Formula  Method  CBO (second layer − the first layer) [eV]  VBO (first layer − the second layer) [eV]  Theoretical band gap Eg of the first layer [eV]  Theoretical band gap Eg of the second layer [eV]
GaAs/GaPSb (Sb fraction 0.4375) heterojunction grown on GaAs(001)  HSE06 + SOC  0.356  -0.317  1.30  1.34